| Compound | Symmetry | Theory | Electron-phonon coupling constant λ | Electrons' mean free path at 300 K [nm] |
|---|---|---|---|---|
| fluorite-type LuH2 | Fm-3m | GGA-PBEsol | 0.271 | 11.78 |